Calculated properties

Formula, Space group, Theory, Bulk modulus B_0 [GPa]
CoNiCu6, R3m, PET-OMat-S (machine-learned potential), 155
orthorhombic Ca₂La, "Cmcm, No. 63", DFT (r2SCAN), 20
Ba12SrAu7, R-3, DFT (r2SCAN), 16
tetragonal La₂MgSn₂, "P4/mbm, No. 127", DFT (r2SCAN), 56
tetragonal Ni₁₈MnO₂₀, "I4/mmm, No. 139", r2SCAN+U, 201
MgZr4InN2, P-6m2, DFT (r2SCAN), 120
rhombohedral In₃BP₄, "R3m, No. 160", PET-MAD-S 1.6 (machine-learned potential), 77
tetragonal FePt₈, "I4/mmm, No. 139", MEAM (force field), 277